{"formula": "tetragonal CdHgSi2Te8Tl4", "sg": "P-42m", "xc": "ωB97X", "remark": "doubtful: it includes the strain energy of another functional's geometry", "mixing enthalpy with respect to I-42m Tl2HgSiTe4 and I-42m Tl2CdSiTe4 [meV/atom]": 0.024}